{"compound": "Zr2NiSbP", "space_group": "P6_3/mmc", "system": "(0001) in-plane biaxial strain of +1.2%", "method": "MACE-MPA-0 (machine-learned potential)", "E_strain [meV atom⁻¹]": 3.248, "mean in-plane stress σ_∥ (positive = tensile) [GPa]": 2.320}